Calculated properties

Calculations on CsCa8Ga9Ta2Si6TeO42 [P1] with r2SCANh yield a theoretical bandgap energy of 4.64 eV.
Calculations on FeLaGeH [No. 129] with HSE06 yield a theoretical bandgap energy of 0.29 eV.
Calculations on Mo3V2O14 [No. 143] with HSE06 yield a theoretical bandgap energy of 3.18 eV.
With HSE06, we obtain for YNaO2 [No. 15] a theoretical bandgap energy of 5.96 eV.